Calculated properties

compound, symmetry, theory, result
AlGaB2P4, Amm2, OFR2, calculated E_g^dir 0.909 eV
FeSi-type PdGa (110) on top of hexagonal Cr2AlC (0001), -, r2SCAN+rVV10, work of separation 3.70 J/m^2; minimum interfacial distance 2.42 angstrom; work function difference (PdGa minus Cr2AlC) -0.302 eV